First-principles data

With DFT (r2SCAN), we obtain for orthorhombic Ta3VRu4 in Pmmm, #47 a mean Bader basin volume (Ta) of 13.2 Å³, a mean Bader basin volume (V) of 10.4 Å³ and a mean Bader basin volume (Ru) of 18.1 Å³. Calculations on U3Si in I4/mcm with DFT (r2SCAN) yield a mean Bader basin volume (U) of 19.6 Å³ and a mean Bader basin volume (Si) of 17.6 Å³. Calculations on monoclinic Ag2CdSnSeS3 in Cm, #8 with r2SCAN+rVV10 yield a mean Bader basin volume (Ag) of 22.5 Å³, a mean Bader basin volume (Cd) of 20.9 Å³, a mean Bader basin volume (Sn) of 19.4 Å³, a mean Bader basin volume (Se) of 31.9 Å³ and a mean Bader basin volume (S) of 27.4 Å³. With r2SCAN+U, we obtain for rhombohedral Sr2La3Co4FeO15 in R3m, #160 a mean Bader basin volume (Sr) of 15.0 Å³, a mean Bader basin volume (La) of 17.2 Å³, a mean Bader basin volume (Co) of 6.9 Å³, a mean Bader basin volume (Fe) of 6.6 Å³ and a mean Bader basin volume (O) of 11.1 Å³.